First-principles data

ZnSc2VO6 (space group P1) by r²SCAN+U and HSE06 (remark: signs depend on the cell's orientation) -> piezoelectric coefficient e31 -1.75 C m⁻², piezoelectric coefficient e32 -1.92 C m⁻², piezoelectric coefficient e33 -2.61 C m⁻², piezoelectric coefficient e34 0.36 C m⁻², piezoelectric coefficient e35 -0.25 C m⁻², piezoelectric coefficient e36 -0.05 C m⁻²
KCoTaS3 (space group P21/m, No. 11) by DFT (r2SCAN) -> DOS at E_F 0.16 per eV per atom
KLiHgS2 (space group I-4m2) by r²SCAN + spin-orbit coupling -> spin splitting ΔE_VB 0.00 meV, CB spin splitting 0.00 meV, linear spin-splitting coefficient of the conduction band 0.09 eV Å
X2-lutetium oxyorthosilicate (space group C2/c, No. 15), O vacancy, Wyck. 8f, x/a = 0.09, y/b = 0.49, z/c = 0.14 by r²SCAN with HSE06 band edges (remark: further charges may be stable) -> E_ZPL (electron capture, initial charge +1) 3.14 eV, relaxation energy E_rel (electron capture, initial charge +1) 1.40 eV, average vibrational quantum for electron capture by a centre of charge +1 66 meV, S (Huang–Rhys, lower bound) for e⁻ capture at q = +1 21.3, configuration-coordinate crossing-point barrier for electron capture by the +1 charge state 0.54 eV, PL peak position for radiative electron capture by the +1 charge state 1.74 eV